compound  symmetry  case  method  longest distance from Pd to its first shell of neighbours [Å]  strain normal to the (001) plane [%]
PdSbAs  Pmn21  +1.6% biaxial strain in the (001) plane  r2SCAN  2.693  -0.941